Computed values

Sr₂O(CN₂) (space group R-3m, rhombohedral), V(O), in the growth that favours it most / r²SCAN with HSE06 band edges (remark: further charges may be stable) / formation energy (E_F = E_g/2): 0.06 eV
YAgMgF6 (space group P42nm), interstitial H, in the growth that favours it most / r²SCAN with HSE06 band edges / formation energy (E_F = E_g/2): 2.15 eV